DFT results

| crystal | space group | case | theory | remark | result |
|---|---|---|---|---|---|
| Co4Pd5 | I4/mmm | - | EAM (force field) | without LO-TO splitting | highest Γ-point phonon frequency 224 cm-1 |
| LaSnOSe2 | P4/nmm, tetragonal | - | r2SCAN+rVV10 | metallic, and in good metals electrons carry most of the heat | Pugh's ratio B/G 2.15; longitudinal sound velocity v_L 3.62 km/s; speed of sound (transverse waves) 1.94 km/s; mean sound velocity v_m 2.16 km/s; characteristic Debye temperature Θ 225 K; minimum lattice thermal conductivity κ_min 0.51 W/(m K) |
| LaNbSi3 | P63/mmc | - | r2SCAN with the coupling to phonons | - | Sommerfeld constant γ from r2SCAN 12.74 mJ/(mol K²) |
| Li3AuHg2In3 | P-62m, hexagonal | - | r2SCAN | - | plasma frequency 5.40 eV; root-mean-square Fermi velocity 8.12 ×10⁵ m/s; product of resistivity and mean free path 14.8 ×10⁻¹⁶ Ω m²; lowest plasma frequency ω_p 5.28 eV; largest principal plasma frequency 5.47 eV; ρλ along the most favorable axis 14.8 ×10⁻¹⁶ Ω m² |
| (100) Zn2VO4 surface | C2/m, monoclinic | d_slab = 10.2 Å | HSE06 | - | surface electron affinity χ 3.64 eV |
| Sc5Ir4Au | P4/mmm, tetragonal | - | r2SCAN | - | worst-axis ρ_0λ 21.4 ×10⁻¹⁶ Ω m² |
| Rb2AgAu3I8 | C2/c, monoclinic | neutral vacant I site (VI), I-rich conditions | r2SCAN+rVV10 | - | energy of formation 1.02 eV |
| HfTaSe4 | P2/m, monoclinic | - | r2SCAN+rVV10 | - | magnitude of e²qQ/h at the Ta site 1067 MHz; highest Ta NQR frequency 226 MHz |
| CuTiF6 | P-1, triclinic | - | r2SCAN | - | elastic constant C44 34.6 GPa; elastic constant C55 35.3 GPa; elastic constant C66 26.5 GPa; elastic constant C14 17.2 GPa; elastic constant C15 -2.0 GPa; elastic constant C16 4.3 GPa |
| melt-quenched amorphous Ge3PSe6 | - | - | r2SCAN+rVV10 | a learned potential made the glass; its conductivities tend to be high | minimum thermal conductivity at 300 K (Cahill-Pohl model) 0.29 W/(m K); glass-limit thermal conductivity from Cahill's formula for T ≫ Θ_D 0.30 W/(m K); longitudinal sound velocity 2.40 km/s; shear sound velocity 1.35 km/s |
| TaN | P-62m, hexagonal | dilute vanadium dopant on a Ta site | r2SCAN | with a chemical potential of -1.69 eV for the replaced atom | enthalpy of solution from the pure element -1.26 eV |
| C13H16ClN5O3PtS | P-1, triclinic | - | r2SCAN+rVV10 | - | energy above hull (E_hull) 323 meV per atom; cohesive energy E_c 4.66 eV atom⁻¹; volumetric mass density 2.24 g/cm^3; SOC-corrected formation energy -0.146 eV atom⁻¹ |